DFT results

r²SCAN predicts that MgSnSe2 (P4/nmm, #129) has an optical transition energy (median) of 2.272 eV.
r2SCAN+D3(BJ) gives CaAsO3 (R-3, #148) an optical transition energy (median) of 6.874 eV.
GGA-PBEsol gives CaNbVO6 (P1, #1) (remark: doubtful: it relaxed to a cell whose proportions differ from the given one's by over 8%) an optical transition energy (median) of 6.452 eV.
DD-r2SCANH gives KHS (Pmc2_1, #26) an optical transition energy (median) of 11.68 eV.
HSE06 predicts that Mg2ZnAs2 (P3m1, #156) has an optical transition energy (median) of 4.444 eV.
SCAN+rVV10 gives LaLu2TaO7 (Cmcm, #63) (+1.5% biaxial strain in the (001) plane) an optical transition energy (median) of 8.938 eV.
HSE06+BSE gives Sr2H2O2ClBr (P3m1, #156) an optical transition energy (median) of 8.631 eV.